Calculated properties

Ni2Si contact to Si(100), with segregated Ca by r²SCAN with HSE06 band edges (remark: this method failed its lab check) → barrier height ΦBn 0.38 eV, barrier height ΦBp 0.74 eV